{"formula": "TaMo", "sg": "No. 65", "xc": "SCAN+rVV10", "calculated band gap [eV]": 0.00}
{"formula": "Ag2CdGeSSe3", "sg": "No. 38", "xc": "hybrid DFT (HSE06)", "crystal density [g/cc]": 5.399, "mean distance to the closest neighbouring atom [angstrom]": 2.426, "lattice parameter a [angstrom]": 8.191, "b lattice parameter [angstrom]": 8.292, "c [angstrom]": 12.13}
{"formula": "MgVI4", "sg": "No. 12", "case": "uud state", "xc": "r2SCAN+D3(BJ)", "max. atomic spin moment ms [μB]": 2.548, "energy relative to the ferromagnetically initialized solution [meV per V atom]": 2.453}
{"formula": "AgMg2InSe4", "sg": "No. 121", "xc": "r2SCAN+rVV10 and r2SCAN", "αe": 0.479, "electron polaron binding energy Ep [meV]": 15, "polaronic electron mass [m_e]": 0.18, "Fröhlich coupling constant α for holes": 1.15, "polaron binding energy Ep (holes) [meV]": 36, "average LO phonon energy [meV]": 31}
{"formula": "C6H16B2Cl4N2", "sg": "No. 2", "xc": "rVV10", "volume per atom [Å3/atom]": 9.7}
{"formula": "Sr3Sn2N2", "sg": "No. 139", "xc": "DFT (r2SCAN)", "dip position in the reflection spectrum [nm]": 590, "reflectance at the dip [%]": 28}
{"formula": "glassy Ga0.78Sn0.22O1.61", "xc": "r2SCAN+rVV10", "remark": "a learned potential made the glass; this method failed its lab check; its conductivities tend to be low", "Allen-Feldman thermal conductivity at 300 K [W/mK]": 0.865, "thermal diffusivity at 300 K [mm²/s]": 0.339}
{"formula": "TiRu4Ge3", "sg": "No. 139", "xc": "DFT-PBEsol", "calculated band gap [eV]": 0.00}
{"formula": "Ca3As2P", "sg": "No. 189", "xc": "r2SCAN+rVV10", "1D u_rms(Ca) at 298 K [angstrom]": 0.092, "1D u_rms(As) at 298 K [angstrom]": 0.091, "1D u_rms(P) at 298 K [angstrom]": 0.090}
{"formula": "Sn6SSeTe4", "sg": "No. 8", "case": "in the Pb6SSeTe4 lattice", "xc": "hybrid DFT (HSE06)", "mean distance to the closest neighbouring atom [angstrom]": 2.957, "mean Sn-site bond distance (CN = 6) [angstrom]": 3.210}
{"formula": "SrLa4", "sg": "No. 139", "xc": "DFT (r2SCAN)", "remark": "metallic, and in good metals electrons carry most of the heat", "bulk modulus divided by modulus of rigidity": 1.56, "P-wave velocity VP [km s⁻¹]": 2.73, "S-wave velocity VS [km s⁻¹]": 1.60, "average sound speed v_avg [km s⁻¹]": 1.78, "Debye temperature [K]": 152, "minimum lattice thermal conductivity [W/mK]": 0.27}
{"formula": "Ba3Sc2TeO9", "sg": "No. 186", "xc": "DFT (r2SCAN)", "ΔE(VB1–VB2) [eV]": 0.00}
{"formula": "MgSeO3", "sg": "Pnma", "case": "Li on Mg's site", "xc": "DD-RSH-CAM", "remark": "further charges may be stable", "acceptor ionization energy (0/-) [eV]": 1.30, "E_CBM - E(0/-) [eV]": 5.80}
{"formula": "glassy Pb0.19Al0.15La0.15Te0.51O1.66", "xc": "r2SCAN+rVV10", "remark": "a learned potential made the glass", "volumetric mass density [g/cc]": 5.90}
{"formula": "Ca2AgAuBi2", "sg": "No. 6", "xc": "r2SCAN+rVV10", "calculated band gap [eV]": 0.00}
{"formula": "CsAgS3(100)", "sg": "No. 15", "case": "11.2 Å thin film", "xc": "hybrid DFT (HSE06)", "conduction band minimum below the vacuum level [eV]": 5.12}